Computed values

Na3Bi2 (C2/c) by PET-OMAD-S (machine-learned potential) => cell volume 601.8 Å³, number of formula units Z 4
VW (Cmmm) by SevenNet-l3i5 (machine-learned potential) => cell volume (4 atoms) 59.51 Å³, volume per atom 14.88 Å³